crystal & symmetry & functional & plasma energy [eV] & root-mean-square Fermi velocity [×10⁵ m/s] & resistivity–mean free path product (ρλ) [×10⁻¹⁶ Ω m²] & ω$_p$,min [eV] & Drude plasma energy (maximum over directions) [eV] & product of resistivity and electron mean free path along the most favourable axis [×10⁻¹⁶ Ω m²] \\
\hline
La$_2$NiRu & Amm2 & r²SCAN & 2.41 & 3.59 & 33.1 & 1.72 & 3.01 & 22.1 \\